Simulation summary

| Compound | Symmetry | System | Functional | Calculated band gap [eV] |
|---|---|---|---|---|
| AcHSe | P63/mmc | - | HSE06 | 3.3 |
| Ga1 Se2 Ta2 | R3̄m | biaxial ε∥ = +1.5%, (0001) plane | r2SCAN+D3(BJ) | 0.0 |
| Ir2 Pt1 Te6 | C2/m | - | HSE06 | 0.0 |
| Ag1 Na1 Se1 | Cmme | in the unit cell of NaAgS | PBEsol | 1.9 |